Simulation summary

We ran vdW-DF2 on w-AlN (-2.4% biaxial strain in the (11-20) plane, other dimensions held) and found that its energy relative to the unstrained cell is 18.08 meV/atom and its mean in-plane stress, positive in tension is -11.29 GPa.
We ran r2SCAN with HSE06 band edges on substitutional Tm on the Zn site (TmZn) in chalcopyrite P₂SiZn in I4̄2d (in the growth that favours it most) (remark: further charges may be stable) and found that its formation energy with Fermi level in mid gap is 2.07 eV.
When a S-site vacancy (VS) in rock-salt BaS is calculated with r2SCAN+rVV10 with HSE06 band edges (remark: further charges may be stable), the emission width at 300 K (hole capture at charge +1) is 0.44 eV.
We ran DFT-r2SCAN on the Ba-Sr-Au compound BaSr₅Au₆ in Cmmm and found that its permittivity at 633 nm (ε1) is -3.9 and its permittivity at 633 nm (ε2) is 5.5.
We ran DFT-r2SCAN on the Y-Ir-Ga compound Y₅Ir₂Ga in I4/mcm and found that its electrons outside the atoms per formula unit is 0.06.
We ran DFT-r2SCAN on the double perovskite Ca₂MgO₆W(101̄) surface (top layer O, then O, from the bulk band edges) and found that its surface electron affinity is 3.44 eV.
When the yttrium titanium arsenide YTiAs in I4/mmm is calculated with DFT-r2SCAN, the volume is 20.4 Å³/atom.
When the Ca-La-Pd compound CaLaPd₂ in Amm2 is calculated with DFT-r2SCAN, the elastic constant (C11) is 87.7 GPa, the elastic constant (C12) is 55.5 GPa, the elastic constant (C13) is 51.2 GPa, the elastic constant (C22) is 83.4 GPa, the elastic constant (C23) is 39.0 GPa and the elastic constant (C33) is 91.8 GPa.
When the copper iron palladium oxide Cu₂Fe₃PdO₈ in R3̄m is calculated with r2SCAN+U, the bulk over shear modulus is 2.93, the longitudinal sound speed is 6.59 km/s, the transverse sound speed is 3.19 km/s, the mean sound speed is 3.58 km/s, the Debye temperature is 483 K and the minimum lattice thermal conductivity is 1.5 W/(m K).
When a (100)-oriented surface of magnesiochromite (Cr₂MgO₄) (top layer half a plane of Cr, then 2 O) is calculated with r2SCAN+U, the filled surface states above valence top is 1.04 eV, the empty surface states below conduction bottom is 0.93 eV and the tensile surface stress averaged over directions is 1.6 N/m.
When the potassium barium silicide K₃BaSi₈ in P6/mmm is calculated with DFT-r2SCAN, the formation energy is -0.07 eV/atom.
We ran r2SCAN+rVV10 shifted to the HSE06 gap on the francium chloride FrCl₄ in P1 and found that its refractive index at long wavelengths is 2.02, its electronic permittivity is 4.08, its refractive index at 589 nm is 2.22, its birefringence at long wavelengths is 0.883, its birefringence at 589 nm is 1.258 and its onset of direct absorption at 1 per μm is 3.03 eV.
When MnIn2F4 in I4/mmm is calculated with r2SCAN+U, the formation energy is -2.22 eV/atom.
We ran DFT-r2SCAN on Th2Pd in I4/mcm and found that its formation energy is -0.51 eV/atom.
When AsNpTe in P2₁/m is calculated with r2SCAN+rVV10, the mean Bader basin volume (Np) is 21.2 Å³, the mean Bader basin volume (As) is 23.9 Å³ and the mean Bader basin volume (Te) is 33.1 Å³.
We ran HSE06+SOC on Ag3AsO4 in P-43n and found that its undoped Seebeck coefficient (900 K) is -536 μV/K.
When Fe2Ni7 in P-31m is calculated with DFT-r2SCAN, the interband ε2 (0.5 eV) is 77, the interband ε2 (0.75 eV) is 44, the interband ε2 (1 eV) is 34, the interband ε2 (1.25 eV) is 29, the interband ε2 (1.5 eV) is 30 and the interband ε2 (2 eV) is 23.
When the calcium manganese platinum oxide Ca₂MnPtO₆ in C2/m is calculated with r2SCAN+U, the field gradient Vzz (Ca) is -2.95 ×10²¹ V/m², the field gradient's asymmetry (Ca) is 0.47, the quadrupole coupling size (Ca) is 2.91 MHz, the highest NQR line (Ca) is 0.610 MHz, the field gradient Vzz (Mn) is 1.11 ×10²¹ V/m² and the field gradient's asymmetry (Mn) is 0.29.
We ran r2SCAN+rVV10 with HSE06 band edges on a Te-on-Ga antisite (TeGa) in gallium aluminum telluride GaAlTe₃ in Cc and found that its emission width at 300 K (electron capture at charge 0) is 0.33 eV.
When ErNb6Sn5 in R-3m is calculated with DFT-r2SCAN, the unscreened plasma energy of free electrons is 1.90 eV, the least unscreened plasma energy over polarisations is 0.99 eV, the lowest plasmon is 17.34 eV, the sunlight absorbed by an opaque piece is 45 %, the daylight through a 10 nm film is 24 % and the width of hyperbolic range is 0.00 eV.
When Br₄Rb₂S in I4/mmm is calculated with DFT (LDA), the elastic Debye temperature is 159.2 K.
When the Eu-Ga compound EuGa₂ in P6/mmm is calculated with DFT-r2SCAN, the nearest neighbours (Ga–Ga) is 2.47 Å and the nearest neighbours (Eu–Ga) is 3.34 Å.
We ran DFT-r2SCAN on phi-Al₁₀Mn₃ and found that its highest phonon frequency is 436 cm-1, its mean phonon frequency is 249 cm-1, its Debye temperature of the mean phonon frequency is 478 K, its widest phonon gap is 27 cm-1, its zero point energy is 46.3 meV/atom and its isochoric specific heat at 298 K is 0.657 J/(g K).
We ran DFT-r2SCAN on the lanthanum platinum oxide La₂Pt₂O₇ in Fd3̄m and found that its electron Frohlich coupling is 1.75, its electron polaron binding is 71 meV, its electron polaron mass is 1.6 m_e, its hole Frohlich coupling is 2.18, its hole polaron binding is 89 meV and its hole polaron mass is 2.7 m_e.
We ran r2SCAN+U+rVV10 on the cesium thallium copper chloride Cs₂TlCu₂Cl₆ in C2/m and found that its reflectance (450 nm) is 8 %, its reflectance (550 nm) is 5 %, its reflectance (633 nm) is 8 % and its reflectance (650 nm) is 8 %.
When F₂MgMnO₈P₂V in P1̄ (at 300 K) is calculated with r2SCAN+U, the median free path (heat carriers) is 11 nm, the median speed (heat carriers) is 3.4 km/s and the median lifetime (heat carriers) is 3.5 ps.
When S₂Se₃ in Cc is calculated with r2SCAN+rVV10 and r2SCAN (remark: signs depend on the cell's orientation), the piezoelectric stress coefficient (e31) is 0.02 C/m², the piezoelectric stress coefficient (e32) is -0.02 C/m², the piezoelectric stress coefficient (e33) is -0.01 C/m² and the piezoelectric stress coefficient (e35) is 0.05 C/m².
We ran DFT-PBEsol on BrO₂PPb in I4mm and found that its electron effective mass is 0.53 m_e.
When the Ti-Fe-Co-Al compound TiFeCoAl in F4̄3m is calculated with r2SCAN+SOC, the valence split off energy is 0.015 eV, the valence spin splitting is 0.00 meV and the conduction spin splitting is 0.00 meV.
We ran r2SCAN+rVV10 on Ag₂HgS₂Se₂Sn in Pc and found that its magnetic moment is 0.00 μB/atom.
When the manganese sulfide MnS₂ in Pmn2₁ is calculated with r2SCAN+rVV10, the energy above hull is 0.0 meV/atom, the cohesive energy is 4.01 eV/atom and the density is 3.61 g/cm³. In the lab, MnS2 (hauerite, Pa-3) shows a density of 3.46 g/cm³ (specific gravity).